First-principles data

Y8Cu2S in C2/m; r²SCAN; convex hull distance ΔE_hull: 44 meV per atom; atomisation energy per atom: 4.44 eV atom⁻¹; DOS(E_F): 0.74 per eV per atom; unrenormalized Sommerfeld coefficient γ_0: 19.2 mJ/(mol K²); density ρ: 4.78 g/cm^3
IrNb2Te6 in No. 12; r²SCAN+rVV10; convex hull distance ΔE_hull: 88 meV per atom; atomisation energy per atom: 4.43 eV atom⁻¹; DOS(E_F): 0.48 per eV per atom; unrenormalized Sommerfeld coefficient γ_0: 10.17 mJ/(mol K²); density ρ: 7.93 g/cm^3; formation enthalpy with spin-orbit coupling: -0.404 eV atom⁻¹